Formula, Symmetry, Case, Method, Result
SrPtCuIn5, #44, -, r2SCAN meta-GGA, interband ε2 (3 eV) 11; interband ε2 (5 eV) 4.8
CsKSiOSe2, P-1, -, r2SCAN+rVV10, energy above hull 42 meV/atom; cohesive energy 4.15 eV/atom; density 3.56 g/cm³
Nb3SbTe3, #176, -, r2SCAN meta-GGA, elongation of the equilibrium shape 1.11; flatness of the equilibrium shape 1; mean surface energy of the equilibrium shape 0.66 J/m²; formation energy of a 5 nm particle -0.363 eV per atom; sphericity of the equilibrium shape 0.93
ThCu4Si3, #123, -, r2SCAN meta-GGA, states at the Fermi level 0.25 per eV per atom
Cs2Rb2KCuSb2, #166, +2% isotropic strain within the (10-10) plane, r2SCAN meta-GGA, volume 42 Å³ per atom
Cu4NiAg, #38, -, PET-OMat-S (machine-learned potential), shear modulus (Hill average) 46.34 GPa; Young's modulus (Hill average) 125.3 GPa; highest zone-centre vibration of the computed cell 236.3 cm⁻¹; Poisson's ratio (Hill average) 0.352; longitudinal speed of sound in a polycrystal 4.678 km/s; transverse speed of sound in a polycrystal 2.238 km/s
Y4Ni2InSi4, #12, -, r2SCAN meta-GGA, density 5.55 g/cm³; energy above competing phases 3 meV/atom; cohesive energy 5.11 eV/atom; states at Fermi level 0.30 per eV per atom
Sc6Si2Te3Se, #12, -, r2SCAN meta-GGA, nearest neighbours (Sc–Si) 2.63 Å; nearest neighbours (Sc–Se) 2.77 Å; nearest neighbours (Sc–Te) 2.94 Å